First-principles data

Q: What does G₀W₀@r²SCAN give for ThGeO4 (space group I41/a) (start: r²SCAN)?
A: The excess of the least direct gap over the band gap by G0W0 from r2SCAN is 0.00 eV.